Simulation summary

When Al$_{5}$InAs$_{6}$ (P$\bar{3}$1m) (-3% [1$\bar{1}$00] uniaxial strain) is calculated with r2SCAN, the lowest optical phonon at the zone centre (negative if imaginary) is 52.78 cm⁻¹. We ran HSE06 on ordered Hg$_{0.25}$Zn$_{0.5}$Cd$_{0.25}$S$_{0.25}$Se$_{0.75}$ (Cm) ((001) in-plane biaxial strain of -1.5%) and found that its lowest optical phonon at the zone centre (negative if imaginary) is 27.90 cm⁻¹. When RbMgH$_{2}$F (P4/mmm) (+1.5% [110] uniaxial strain) is calculated with r2SCAN, the lowest optical phonon at the zone centre (negative if imaginary) is 153.8 cm⁻¹, the mean electronic relative permittivity is 2.855 and the long-wavelength refractive index (mean over directions) is 1.690. When Zn$_{3}$STe$_{2}$ (Imm2) is calculated with r2SCAN, the lowest optical phonon at the zone centre (negative if imaginary) is 57.92 cm⁻¹. When Sr$_{2}$CuO$_{3}$ (Immm) ((001) in-plane biaxial strain of +1.2%) is calculated with PBEsol, the lowest optical phonon at the zone centre (negative if imaginary) is 118.4 cm⁻¹. When Hg3CdTe4 (P-43m) is calculated with PBEsol, the lowest optical phonon at the zone centre (negative if imaginary) is 18.46 cm⁻¹, the mean lattice thermal conductivity at 300 K is 1.620 W/(m K) and the mean lattice thermal conductivity at 300 K with a single isotope of each element is 1.626 W/(m K). When BaAg$_{2}$SiSe$_{4}$ (I222) is calculated with PBEsol, the lowest optical phonon at the zone centre (negative if imaginary) is 29.08 cm⁻¹. When Ti$_{3}$Mn$_{2}$Fe (P4/mmm) ((001) in-plane biaxial strain of +1.5%) is calculated with PBEsol, the lowest optical phonon at the zone centre (negative if imaginary) is 105.8 cm⁻¹. We ran PET-MAD-S 1.6 (machine-learned potential) on SrMgZnGa$_{2}$ (I$\bar{4}$m2) (+1.5% (110) biaxial strain, out-of-plane dimension fixed) and found that its lowest optical phonon at the zone centre (negative if imaginary) is 89.60 cm⁻¹. We ran PET-OMat-S (machine-learned potential) on HfIr$_{3}$ (Pm$\bar{3}$m) (+0.75% [001]/[110] shear strain) and found that its lowest optical phonon at the zone centre (negative if imaginary) is 122.0 cm⁻¹. We ran SG4 on Hf2NbInC (P4/mmm) and found that its lowest optical phonon at the zone centre (negative if imaginary) is 120.5 cm⁻¹. When Al$_{3}$B$_{2}$P$_{3}$As$_{2}$ (R3m) ((0001) in-plane biaxial strain of -0.75%) is calculated with MACE-MPA-0 (machine-learned potential), the lowest optical phonon at the zone centre (negative if imaginary) is 63.60 cm⁻¹. When Cd3Hg2ZnS6 (P3m1) is calculated with HSE06, the lowest optical phonon at the zone centre (negative if imaginary) is 23.49 cm⁻¹. When NaAg3ZrTe4 (P-43m) is calculated with r2SCAN, the lowest optical phonon at the zone centre (negative if imaginary) is 34.81 cm⁻¹, the mean electronic relative permittivity is 6.035, the long-wavelength refractive index (mean over directions) is 2.457 and the birefringence (extraordinary less ordinary index) is 0.000. When Ga4AlPAs4 (R3m) is calculated with PBEsol, the lowest optical phonon at the zone centre (negative if imaginary) is 44.97 cm⁻¹. We ran r2SCAN on Hf$_{2}$ZrTi$_{3}$N$_{6}$ (C2/m) (under 3 GPa) and found that its lowest optical phonon at the zone centre (negative if imaginary) is 84.73 cm⁻¹. When SnSTe (C2/m) ((100) in-plane biaxial strain of +1.6%) is calculated with rVV10, the lowest optical phonon at the zone centre (negative if imaginary) is 50.65 cm⁻¹. When ordered Zn$_{0.25}$Cd$_{0.75}$S$_{0.25}$Se$_{0.5}$Te$_{0.25}$ (Cm) (+3% [010] uniaxial strain) is calculated with r2SCAN, the lowest optical phonon at the zone centre (negative if imaginary) is 34.17 cm⁻¹. When Ti$_{2}$Nb$_{3}$Cu$_{5}$ (P4/mmm) is calculated with PET-OMat-S (machine-learned potential), the lowest optical phonon at the zone centre (negative if imaginary) is 52.13 cm⁻¹. When NbRuIrCu (Pmmm) is calculated with HSEsol, the lowest optical phonon at the zone centre (negative if imaginary) is 125.1 cm⁻¹. We ran PET-MAD-S 1.6 (machine-learned potential) on Pb3SnS2Se2 (Cmmm) (at 2 GPa) and found that its lowest optical phonon at the zone centre (negative if imaginary) is -85.82 cm⁻¹. We ran MACE-MPA-0 (machine-learned potential) on V2InN (P63/mmc) and found that its lowest optical phonon at the zone centre (negative if imaginary) is 40.66 cm⁻¹. When Mn$_{3}$Pt$_{2}$ (P4/mmm) (+1% [100] uniaxial strain) is calculated with PBEsol (remark: not the ground state; doubtful), the lowest optical phonon at the zone centre (negative if imaginary) is 50.96 cm⁻¹. When Sn5C4Ge (Cm) is calculated with r2SCAN, the lowest optical phonon at the zone centre (negative if imaginary) is 55.73 cm⁻¹.